Task: estimate the r2SCAN+rVV10 result for Y₆MnBi₂ (P6̄2m, No. 189).
Answer: formation energy relative to the convex hull 0.0 meV atom⁻¹, cohesion energy 4.44 eV atom⁻¹, N(EF) 0.30 per eV per atom, band value of the electronic specific heat coefficient 6.39 mJ/(mol K²), crystallographic density Dx 6.44 g/cm³ and spin-orbit-corrected formation energy per atom -0.572 eV atom⁻¹

Task: estimate the r²SCAN result for YSc₃Ga₂ (Pmc2₁, No. 26).
Answer: formation energy relative to the convex hull 30 meV atom⁻¹, cohesion energy 4.18 eV atom⁻¹, N(EF) 0.61 per eV per atom, band value of the electronic specific heat coefficient 8.58 mJ/(mol K²) and crystallographic density Dx 4.42 g/cm³

Task: estimate the r²SCAN result for LaFe2Si (R3m).
Answer: formation energy relative to the convex hull 145 meV atom⁻¹, cohesion energy 4.74 eV atom⁻¹, N(EF) 0.77 per eV per atom, band value of the electronic specific heat coefficient 7.32 mJ/(mol K²) and crystallographic density Dx 6.05 g/cm³

Task: estimate the r²SCAN result for Cu₄NiGe₂S₇ (C2, No. 5).
Answer: formation energy relative to the convex hull 9 meV atom⁻¹, cohesion energy 3.90 eV atom⁻¹, N(EF) 0.05 per eV per atom, band value of the electronic specific heat coefficient 1.5 mJ/(mol K²) and crystallographic density Dx 4.49 g/cm³
When it is measured, the density is 4.44 g/cm³ (monoclinic, calculated from X-ray cell).